Simulation summary

compound  space group  case  functional  volume calculated with the PBEsol functional [A^3/atom]  formation energy calculated with the PBEsol functional [eV per atom]
Hf3Pt4  R-3, No. 148  compare: elements  PBEsol  17.46  -1.083